At the r2SCAN level, ordered Sr₀.₅Ca₀.₅PdSn₂ [Amm2] shows an energy above hull of 12 meV/atom, a cohesive energy of 3.83 eV/atom, a states at Fermi level of 0.32 per eV per atom, an unenhanced Sommerfeld coefficient of 3.00 mJ/(mol K²), a density of 6.97 g/cm³ and a formation energy with spin-orbit coupling of -0.686 eV/atom.
According to r2SCAN, ordered CaPt₂In₀.₅Ga₁.₅ [P4̄m2] has an energy above hull of 20 meV/atom, a cohesive energy of 4.69 eV/atom, a states at Fermi level of 0.43 per eV per atom, an unenhanced Sommerfeld coefficient of 5.10 mJ/(mol K²), a density of 10.18 g/cm³ and a formation energy with spin-orbit coupling of -0.881 eV/atom.